r²SCAN+rVV10 run on PtIBr3 in Cc finished: E_above_hull = 29 meV per atom, cohesive energy = 2.66 eV atom⁻¹, D_calc = 6.28 g/cc, ΔE_f with SOC = -0.254 eV atom⁻¹
r²SCAN+rVV10 run on C12H12O2S in P1 finished: E_above_hull = 217 meV per atom, cohesive energy = 4.90 eV atom⁻¹, D_calc = 1.41 g/cc
r²SCAN+rVV10 run on RaSb in P-62m finished: E_above_hull = 13 meV per atom, cohesive energy = 3.32 eV atom⁻¹, D_calc = 6.22 g/cc, ΔE_f with SOC = -1.089 eV atom⁻¹
r²SCAN+rVV10 run on monoclinic ordered Ba3Sb1.5P0.5 in P21/c finished: E_above_hull = 57 meV per atom, cohesive energy = 3.76 eV atom⁻¹, D_calc = 4.51 g/cc, ΔE_f with SOC = -1.235 eV atom⁻¹
r²SCAN+rVV10 run on trigonal Nb3SIBr3Cl3 in P3m1 finished: E_above_hull = 0.0 meV per atom, cohesive energy = 4.36 eV atom⁻¹, D_calc = 4.73 g/cc, ΔE_f with SOC = -1.336 eV atom⁻¹
r²SCAN run on tetragonal BeOsSi in I4mm finished: E_above_hull = 7 meV per atom, cohesive energy = 6.04 eV atom⁻¹, D_calc = 11.14 g/cc, ΔE_f with SOC = -0.488 eV atom⁻¹
r²SCAN run on triclinic Ta3YO9 in P1 finished: E_above_hull = 46 meV per atom, cohesive energy = 7.39 eV atom⁻¹, D_calc = 7.30 g/cc, ΔE_f with SOC = -3.262 eV atom⁻¹
r²SCAN run on monoclinic NpSc2Na3Se6 in C2/m finished: E_above_hull = 13 meV per atom, cohesive energy = 4.38 eV atom⁻¹, D_calc = 4.93 g/cc, ΔE_f with SOC = -1.796 eV atom⁻¹
r²SCAN run on orthorhombic Cu3Sr2O5 in Cmmm finished: E_above_hull = 7 meV per atom, cohesive energy = 4.65 eV atom⁻¹, D_calc = 5.63 g/cc
r²SCAN run on rhombohedral CsKB2F8 in R-3m finished: E_above_hull = 1 meV per atom, cohesive energy = 5.00 eV atom⁻¹, D_calc = 3.08 g/cc
r²SCAN+rVV10 run on triclinic C15H18N2O4S in P-1 finished: E_above_hull = 214 meV per atom, cohesive energy = 4.77 eV atom⁻¹, D_calc = 1.49 g/cc
r²SCAN run on tetragonal ZnCaF4 in I41/amd finished: E_above_hull = 79 meV per atom, cohesive energy = 4.52 eV atom⁻¹, D_calc = 3.43 g/cc
r²SCAN+rVV10 run on monoclinic Rb5CsCl6 in C2/m finished: E_above_hull = 14 meV per atom, cohesive energy = 3.34 eV atom⁻¹, D_calc = 2.96 g/cc
r²SCAN+rVV10 run on Ca2P2S6 in C2/m finished: E_above_hull = 78 meV per atom, cohesive energy = 4.18 eV atom⁻¹, D_calc = 2.29 g/cc
r²SCAN+rVV10 run on triclinic C6H10Cl2N2 in P-1 finished: E_above_hull = 167 meV per atom, cohesive energy = 4.38 eV atom⁻¹, D_calc = 1.53 g/cc
r²SCAN+rVV10 run on hexagonal CeRbSe2 in P63/mmc finished: E_above_hull = 0.0 meV per atom, cohesive energy = 4.66 eV atom⁻¹, D_calc = 4.84 g/cc
r²SCAN+U run on rhombohedral CrGaF6 in R-3 finished: E_above_hull = 1 meV per atom, D_calc = 4.21 g/cc
r²SCAN+rVV10 run on RbScGeS4 in P21/m finished: E_above_hull = 39 meV per atom, cohesive energy = 4.40 eV atom⁻¹, D_calc = 3.19 g/cc
r²SCAN run on orthorhombic Ga2BaO4 in Ama2 finished: E_above_hull = 11 meV per atom, cohesive energy = 5.17 eV atom⁻¹, D_calc = 5.12 g/cc
r²SCAN+U run on trigonal Np2CaCs3O9 in P3m1 finished: E_above_hull = 94 meV per atom, D_calc = 6.84 g/cc
r²SCAN+U run on trigonal PuAgNaCl6 in P-31c finished: E_above_hull = 7 meV per atom, D_calc = 4.06 g/cc
r²SCAN+rVV10 run on C16H18N2 in P-1 finished: E_above_hull = 156 meV per atom, cohesive energy = 4.89 eV atom⁻¹, D_calc = 1.30 g/cc
r²SCAN+rVV10 run on triclinic C11H21AlO6 in P-1 finished: E_above_hull = 240 meV per atom, cohesive energy = 4.42 eV atom⁻¹, D_calc = 1.29 g/cc
r²SCAN+rVV10 run on triclinic C7H12AgBrN2O7S in P-1 finished: E_above_hull = 168 meV per atom, cohesive energy = 4.44 eV atom⁻¹, D_calc = 2.35 g/cc
r²SCAN run on trigonal AlHgIO6 in P-31c finished: E_above_hull = 0.0 meV per atom, cohesive energy = 3.65 eV atom⁻¹, D_calc = 6.84 g/cc, ΔE_f with SOC = -1.146 eV atom⁻¹
r²SCAN+rVV10 run on Rb4AuI2Cl in P2/m finished: E_above_hull = 42 meV per atom, cohesive energy = 2.87 eV atom⁻¹, D_calc = 4.01 g/cc, ΔE_f with SOC = -1.424 eV atom⁻¹
r²SCAN+rVV10 run on tetragonal C16H16 in P-4n2 finished: E_above_hull = 155 meV per atom, cohesive energy = 5.03 eV atom⁻¹, D_calc = 1.32 g/cc
r²SCAN+rVV10 run on monoclinic GaYF6 in C2/m finished: E_above_hull = 119 meV per atom, cohesive energy = 5.21 eV atom⁻¹, D_calc = 4.51 g/cc
r²SCAN+rVV10 run on TeBr2 in P1 finished: E_above_hull = 33 meV per atom, cohesive energy = 2.13 eV atom⁻¹, D_calc = 4.81 g/cc, ΔE_f with SOC = -0.300 eV atom⁻¹; vs experiment: TeBr2 (phase not stated): density 5.24 g/cm³
r²SCAN+rVV10 run on CsLuSe2 in P63/mmc finished: E_above_hull = 0.0 meV per atom, cohesive energy = 4.67 eV atom⁻¹, D_calc = 6.34 g/cc
r²SCAN+rVV10 run on monoclinic ZrTb2Na2Se6 in C2/m (remark: 4f levels left out) finished: E_above_hull = 25 meV per atom, D_calc = 5.32 g/cc
r²SCAN+rVV10 run on cubic ordered Cd0.25Zn0.75Te in P-43m finished: E_above_hull = 11 meV per atom, cohesive energy = 2.57 eV atom⁻¹, D_calc = 5.73 g/cc, ΔE_f with SOC = -0.510 eV atom⁻¹